Simulation summary

crystal & space group & method & result \\
\hline
Mg$_{6}$AuGa$_{2}$ & Immm & r²SCAN & unscreened Drude ħω_p 4.67 eV; minimum unscreened plasma energy over polarizations 4.33 eV; lowest plasmon energy 10.76 eV; plasmonic figure of merit −ε′/ε″ at 633 nm 1.4; solar absorptance of an opaque sample 29 %; luminous transmittance of a 10 nm thick film 42 % \\
UIrSi$_{3}$ & I4mm & r²SCAN & unscreened Drude ħω_p 2.23 eV; lowest plasmon energy 17.64 eV; solar absorptance of an opaque sample 47 %; luminous transmittance of a 10 nm thick film 21 %; ⟨ε$_{2}$^inter⟩ (800–2500 nm) 34 \\
ZrTi$_{2}$Al$_{4}$ & I4/mmm & r²SCAN & unscreened Drude ħω_p 3.14 eV; lowest plasmon energy 16.29 eV; solar absorptance of an opaque sample 47 %; luminous transmittance of a 10 nm thick film 26 %; ⟨ε$_{2}$^inter⟩ (800–2500 nm) 30 \\
SmIr$_{3}$B$_{2}$ & P6/mmm & r²SCAN & unscreened Drude ħω_p 4.35 eV; minimum unscreened plasma energy over polarizations 3.43 eV; lowest plasmon energy 19.53 eV; solar absorptance of an opaque sample 44 %; luminous transmittance of a 10 nm thick film 21 %; width of the photon-energy range with hyperbolic dispersion 0.00 eV \\
Y$_{2}$CuSi$_{3}$ & Fmmm & r²SCAN & unscreened Drude ħω_p 3.14 eV; minimum unscreened plasma energy over polarizations 3.02 eV; lowest plasmon energy 15.65 eV; solar absorptance of an opaque sample 49 %; luminous transmittance of a 10 nm thick film 21 %; width of the photon-energy range with hyperbolic dispersion 0.00 eV \\
Ba2SrCaAg & P4/mmm & r²SCAN & unscreened Drude ħω_p 2.40 eV; minimum unscreened plasma energy over polarizations 2.27 eV; lowest plasmon energy 5.27 eV; plasmonic figure of merit −ε′/ε″ at 633 nm 1.3; solar absorptance of an opaque sample 36 %; luminous transmittance of a 10 nm thick film 59 % \\
Hf$_{2}$ZnAl$_{5}$ & Pbam & r²SCAN & unscreened Drude ħω_p 5.38 eV; minimum unscreened plasma energy over polarizations 5.31 eV; lowest plasmon energy 16.43 eV; solar absorptance of an opaque sample 39 %; luminous transmittance of a 10 nm thick film 23 %; width of the photon-energy range with hyperbolic dispersion 0.00 eV \\
YScSn2 & Pmc21 & r²SCAN & unscreened Drude ħω_p 3.31 eV; minimum unscreened plasma energy over polarizations 1.83 eV; lowest plasmon energy 13.95 eV; solar absorptance of an opaque sample 51 %; luminous transmittance of a 10 nm thick film 28 %; width of the photon-energy range with hyperbolic dispersion 0.20 eV \\
Ba$_{2}$In$_{7}$Si & P$\bar{4}$m2 & r²SCAN & unscreened Drude ħω_p 4.14 eV; minimum unscreened plasma energy over polarizations 1.61 eV; lowest plasmon energy 10.65 eV; plasmonic figure of merit −ε′/ε″ at 633 nm 0.11; solar absorptance of an opaque sample 37 %; luminous transmittance of a 10 nm thick film 19 % \\
LiCoGe & P4/nmm & r²SCAN & unscreened Drude ħω_p 3.22 eV; minimum unscreened plasma energy over polarizations 2.06 eV; lowest plasmon energy 16.60 eV; plasmonic figure of merit −ε′/ε″ at 633 nm 0.14; solar absorptance of an opaque sample 49 %; luminous transmittance of a 10 nm thick film 28 % \\
Hf$_{6}$PdGa$_{2}$ & P$\bar{6}$2m & r²SCAN & unscreened Drude ħω_p 3.81 eV; minimum unscreened plasma energy over polarizations 1.94 eV; lowest plasmon energy 16.14 eV; solar absorptance of an opaque sample 44 %; luminous transmittance of a 10 nm thick film 21 %; width of the photon-energy range with hyperbolic dispersion 0.00 eV \\
LaCu2Si2 & I4/mmm & r²SCAN & unscreened Drude ħω_p 5.02 eV; lowest plasmon energy 14.90 eV; solar absorptance of an opaque sample 47 %; luminous transmittance of a 10 nm thick film 27 %; width of the photon-energy range with hyperbolic dispersion 0.00 eV; ⟨ε$_{2}$^inter⟩ (800–2500 nm) 17 \\
GeTaS$_{2}$ & P6$_{3}$/mmc & r²SCAN & unscreened Drude ħω_p 4.22 eV; minimum unscreened plasma energy over polarizations 2.59 eV; solar absorptance of an opaque sample 52 %; luminous transmittance of a 10 nm thick film 36 %; width of the photon-energy range with hyperbolic dispersion 0.13 eV; ⟨ε$_{2}$^inter⟩ (800–2500 nm) 13 \\
SrPt$_{2}$Bi$_{2}$ & P2$_{1}$/m & r²SCAN+rVV10 & unscreened Drude ħω_p 3.53 eV; minimum unscreened plasma energy over polarizations 2.57 eV; lowest plasmon energy 11.43 eV; plasmonic figure of merit −ε′/ε″ at 633 nm 0.16; solar absorptance of an opaque sample 44 %; luminous transmittance of a 10 nm thick film 36 % \\
ZrNi$_{3}$Ga$_{2}$ & P6$_{3}$/mmc & r²SCAN & unscreened Drude ħω_p 3.63 eV; minimum unscreened plasma energy over polarizations 2.12 eV; lowest plasmon energy 15.13 eV; solar absorptance of an opaque sample 45 %; luminous transmittance of a 10 nm thick film 27 %; width of the photon-energy range with hyperbolic dispersion 0.00 eV \\
LaPd$_{2}$Al & Pnma & r²SCAN & unscreened Drude ħω_p 2.72 eV; minimum unscreened plasma energy over polarizations 2.58 eV; lowest plasmon energy 11.71 eV; plasmonic figure of merit −ε′/ε″ at 633 nm 0.19; solar absorptance of an opaque sample 42 %; luminous transmittance of a 10 nm thick film 27 % \\
Pd$_{6}$AgAu$_{5}$ & Cmmm & r²SCAN & unscreened Drude ħω_p 5.61 eV; minimum unscreened plasma energy over polarizations 5.51 eV; plasmonic figure of merit −ε′/ε″ at 633 nm 0.60; solar absorptance of an opaque sample 34 %; luminous transmittance of a 10 nm thick film 30 %; width of the photon-energy range with hyperbolic dispersion 0.00 eV \\
Y2AgIn & Fm-3m & r²SCAN & unscreened Drude ħω_p 2.81 eV; lowest plasmon energy 4.97 eV; width of the transparency window above the plasmon 0.00 eV; plasmonic figure of merit −ε′/ε″ at 633 nm 0.03; solar absorptance of an opaque sample 48 %; luminous transmittance of a 10 nm thick film 31 % \\
MgZr$_{4}$Ag & P4/mmm & r²SCAN & unscreened Drude ħω_p 3.34 eV; lowest plasmon energy 13.23 eV; plasmonic figure of merit −ε′/ε″ at 633 nm 0.22; solar absorptance of an opaque sample 39 %; luminous transmittance of a 10 nm thick film 21 %; width of the photon-energy range with hyperbolic dispersion 0.00 eV \\
Au$_{5}$AlSn$_{2}$ & C2/m & r²SCAN & unscreened Drude ħω_p 6.43 eV; minimum unscreened plasma energy over polarizations 5.82 eV; lowest plasmon energy 10.71 eV; plasmonic figure of merit −ε′/ε″ at 633 nm 1.2; solar absorptance of an opaque sample 22 %; luminous transmittance of a 10 nm thick film 21 % \\
SrRh2SiP & I4mm & r²SCAN & unscreened Drude ħω_p 3.62 eV; minimum unscreened plasma energy over polarizations 3.48 eV; lowest plasmon energy 15.93 eV; solar absorptance of an opaque sample 49 %; luminous transmittance of a 10 nm thick film 30 %; width of the photon-energy range with hyperbolic dispersion 0.00 eV \\
MnGeAsO & P4/nmm & r²SCAN+rVV10 & unscreened Drude ħω_p 2.89 eV; minimum unscreened plasma energy over polarizations 0.69 eV; lowest plasmon energy 16.29 eV; solar absorptance of an opaque sample 63 %; luminous transmittance of a 10 nm thick film 47 %; width of the photon-energy range with hyperbolic dispersion 0.02 eV \\
Rb$_{3}$Ag$_{2}$CaBr$_{9}$ & P$\bar{3}$m1 & r²SCAN+rVV10 & unscreened Drude ħω_p 1.02 eV; minimum unscreened plasma energy over polarizations 0.67 eV; lowest plasmon energy 1.50 eV; width of the transparency window above the plasmon 0.00 eV; solar absorptance of an opaque sample 76 %; luminous transmittance of a 10 nm thick film 86 % \\
Ni$_{2}$PtSi & P4/mmm & r²SCAN & unscreened Drude ħω_p 2.52 eV; minimum unscreened plasma energy over polarizations 2.43 eV; lowest plasmon energy 18.79 eV; plasmonic figure of merit −ε′/ε″ at 633 nm 0.21; solar absorptance of an opaque sample 38 %; luminous transmittance of a 10 nm thick film 14 % \\
Y$_{2}$Hf$_{2}$N$_{3}$ & C2/m & r²SCAN & unscreened Drude ħω_p 2.70 eV; minimum unscreened plasma energy over polarizations 2.15 eV; lowest plasmon energy 13.43 eV; plasmonic figure of merit −ε′/ε″ at 633 nm 0.18; solar absorptance of an opaque sample 51 %; luminous transmittance of a 10 nm thick film 44 % \\
Zr$_{4}$PdPt & P4/mcc & r²SCAN & unscreened Drude ħω_p 2.43 eV; minimum unscreened plasma energy over polarizations 2.22 eV; lowest plasmon energy 13.29 eV; plasmonic figure of merit −ε′/ε″ at 633 nm 0.28; solar absorptance of an opaque sample 36 %; luminous transmittance of a 10 nm thick film 23 % \\
La4Ga2Si5 & P2/m & r²SCAN & unscreened Drude ħω_p 2.73 eV; minimum unscreened plasma energy over polarizations 2.45 eV; lowest plasmon energy 13.50 eV; plasmonic figure of merit −ε′/ε″ at 633 nm 0.05; solar absorptance of an opaque sample 46 %; luminous transmittance of a 10 nm thick film 26 % \\
Ni$_{2}$SnGe & Pbcm & r²SCAN & unscreened Drude ħω_p 5.73 eV; minimum unscreened plasma energy over polarizations 4.98 eV; lowest plasmon energy 16.85 eV; plasmonic figure of merit −ε′/ε″ at 633 nm 0.07; solar absorptance of an opaque sample 37 %; luminous transmittance of a 10 nm thick film 26 % \\
Co$_{6}$AlGe & P4/mmm & r²SCAN & unscreened Drude ħω_p 5.29 eV; minimum unscreened plasma energy over polarizations 5.22 eV; lowest plasmon energy 19.10 eV; plasmonic figure of merit −ε′/ε″ at 633 nm 0.26; solar absorptance of an opaque sample 38 %; luminous transmittance of a 10 nm thick film 27 % \\
Sc$_{3}$Ir$_{2}$Pd & P4/mmm & r²SCAN & unscreened Drude ħω_p 4.76 eV; minimum unscreened plasma energy over polarizations 3.33 eV; lowest plasmon energy 11.65 eV; plasmonic figure of merit −ε′/ε″ at 633 nm 0.56; solar absorptance of an opaque sample 39 %; luminous transmittance of a 10 nm thick film 40 % \\
La$_{2}$MgAu$_{3}$Al$_{4}$ & P$\bar{4}$m2 & r²SCAN & unscreened Drude ħω_p 4.60 eV; minimum unscreened plasma energy over polarizations 3.67 eV; lowest plasmon energy 12.88 eV; solar absorptance of an opaque sample 42 %; luminous transmittance of a 10 nm thick film 27 %; width of the photon-energy range with hyperbolic dispersion 0.00 eV \\
La$_{2}$Ir$_{4}$AlGe$_{3}$ & P$\bar{4}$m2 & r²SCAN & unscreened Drude ħω_p 3.78 eV; minimum unscreened plasma energy over polarizations 2.71 eV; lowest plasmon energy 15.98 eV; solar absorptance of an opaque sample 46 %; luminous transmittance of a 10 nm thick film 28 %; width of the photon-energy range with hyperbolic dispersion 0.00 eV \\